First-principles data

Crystal & Symmetry & Case & Functional & Result \\
\hline
CsMgIrCl6 & P312 & - & HSE06+BSE & energy of the first bright exciton 3.134 eV \\
RbPtO6I & P312 & - & HSE06+BSE & energy of the first bright exciton 3.234 eV \\
RbNiO6I & P312 & at a pressure of 1.5 GPa & HSE06+BSE & energy of the first bright exciton 2.709 eV; onset energy of strong light absorption (abs. coeff. 10/μm) 2.557 eV \\